DFT results

Formula	Symmetry	Case	Method	Result
SnMg5S4Te2	#156	on the lattice of Mg5ZnS4Te2	CAM-B3LYP	calculated smallest direct gap 4.756 eV
rhombohedral LaAlO3 (0001) on a rhombohedral La4Ti3O12 (0001) substrate	-	-	r2SCAN+rVV10	ideal work of separation (W_sep) 1.53 J/m²; minimum interfacial distance 2.30 Å; dipole-induced potential shift at the interface 0.314 eV